DFT (LDA) gives trigonal Ni2PtFe3 [P3m1] (same cell size and shape as Ru3PtNi2) (remark: doubtful) a magnetocrystalline anisotropy (positive for an easy axis) of 0.094 meV/atom and a magnetocrystalline anisotropy per volume (positive for an easy axis) of 1.205 MJ/m³.